Bi4Sb2S9 (C2/c), chlorine substituting for sulfur
functional: the study of a defect in HSE06 (with r2SCAN+rVV10's lattice and size correction)
defect's acceptor level by HSE06, above the valence-band top: 1.60 eV
defect's deepest level by HSE06, from the nearer band edge: 0.39 eV
Cl's donor level below the conduction-band bottom, by HSE06: 0.39 eV